PET-OMat-S (machine-learned potential) run on TaNbV4 (F-43m) finished: volume of the unit cell = 364.9 Å³, number of formula units Z = 4
DFT (PBEsol) run on monoclinic Ba2LuScAu2Te6 (C2/m, No. 12) finished: unit cell volume (24 atoms) = 708.8 Å³
HSE06 hybrid DFT run on rhombohedral Zn2InN (R-3m, No. 166) finished: cell volume V (hexagonal axes) = 185.3 Å³, number of atoms in the cell = 12, volume per atom = 15.45 Å³
PET-OMat-S (machine-learned potential) run on AlMo8 (I4/mmm) finished: conventional cell volume (18 atoms) = 281.7 Å³
r2SCAN meta-GGA run on monoclinic Rb2Hf5TaN9 (Cm, No. 8) finished: unit cell volume = 516.8 Å³, number of atoms in the cell = 34, volume per atom = 15.20 Å³
DFT (PBEsol) run on triclinic MnFeAu4Pd3 (P1, No. 1) finished: volume of the conventional unit cell = 137.4 Å³, number of atoms in the cell = 9
r2SCAN+rVV10 run on rhombohedral Na2ICl (R-3m, No. 166) finished: volume of the unit cell (hexagonal axes) = 323.9 Å³, number of formula units Z = 3
r2SCAN meta-GGA run on monoclinic Sr2WO4S (P21/c, No. 14) finished: unit cell volume (32 atoms) = 617.0 Å³
r2SCAN+rVV10 run on β-vanadium pentoxide finished: volume of the conventional unit cell (Z = 2) = 156.0 Å³
DFT (PBE) run on tetragonal TaVSe5 (I4mm, No. 107) finished: unit cell volume (Z = 2) = 530.1 Å³
r2SCAN meta-GGA run on orthorhombic iron diantimonide (Pnnm, No. 58) finished: unit-cell volume = 118.9 Å³, number of formula units Z = 2, volume per atom = 19.81 Å³
r2SCAN meta-GGA run on rhombohedral InNbO3 (R3m, No. 160) finished: unit cell volume (hexagonal axes, 15 atoms) = 205.8 Å³
PET-OMat-S (machine-learned potential) run on NaHS (Cmcm) finished: unit cell volume (12 atoms) = 208.6 Å³
r2SCAN+D4 run on tetragonal In4GaN5 (I-4, No. 82) finished: unit cell volume = 290.7 Å³, number of formula units Z = 2
AM05 run on HgSnBiAs (I212121) finished: cell volume = 527.2 Å³, number of formula units Z = 4
r2SCAN+rVV10 run on tetragonal Sr2Cu2MgO2Se2 (I4/mmm, No. 139) finished: unit cell volume = 297.1 Å³, number of formula units Z = 2
SevenNet-0 (machine-learned potential) run on tetragonal ZrCrB (P4/nmm, No. 129) finished: volume of the unit cell (Z = 2) = 78.10 Å³
r2SCAN meta-GGA run on rhombohedral ScW (R-3m, No. 166) finished: volume of the conventional unit cell (hexagonal axes, 60 atoms) = 1163 Å³
PET-OMat-S (machine-learned potential) run on YGa3O6 (R3) finished: unit cell volume (hexagonal axes, 30 atoms) = 333.6 Å³
PET-OMat-S (machine-learned potential) run on Mo6InS8 (R-3) finished: unit cell volume (hexagonal axes) = 850.4 Å³, number of formula units Z = 3
r2SCAN+rVV10 run on monoclinic HgSCl (C2/m, No. 12) finished: unit cell volume (12 atoms) = 275.0 Å³
DFT (PBEsol) run on tetragonal BaPt2B2 (I4/mmm, No. 139) finished: unit-cell volume = 172.8 Å³, number of formula units Z = 2, volume per atom = 17.28 Å³
r2SCAN meta-GGA run on hexagonal MgCuSe2 (P-6m2, No. 187) finished: volume of the unit cell (4 atoms) = 88.64 Å³
HISS+SOC run on cubic TiTaNb2 (F-43m, No. 216) finished: cell volume (Z = 4) = 284.9 Å³
MACE-MPA-0 (machine-learned potential) run on hexagonal ScPdGe (P-62m, No. 189) finished: unit-cell volume (9 atoms) = 155.9 Å³, volume per atom = 17.32 Å³
r2SCAN+SOC run on TiTa2Mo5 (I4/mmm) finished: unit-cell volume = 258.0 Å³, number of formula units Z = 2
r2SCAN+rVV10 run on monoclinic C10H9ClCuN2O5 (C2/m, No. 12) finished: conventional cell volume (112 atoms) = 1112 Å³
DFT-LDA run on Zr3O (R-3c) finished: unit cell volume (hexagonal axes, 24 atoms) = 408.5 Å³
WC run on Cd4SO3 (P63mc) finished: volume of the conventional unit cell = 289.6 Å³, number of atoms in the cell = 16
r2SCAN meta-GGA run on tetragonal MgCuAgGeO4 (I-4, No. 82) finished: conventional cell volume (16 atoms) = 202.9 Å³, volume per atom = 12.68 Å³
MACE-MPA-0 (machine-learned potential) run on Fe4Ti3Si (Im-3m) finished: unit-cell volume = 191.8 Å³, number of atoms in the cell = 16
r2SCAN+rVV10 run on Cu13Ta4Ni2WS20 (P-42m) finished: cell volume V = 792.8 Å³, number of atoms in the cell = 40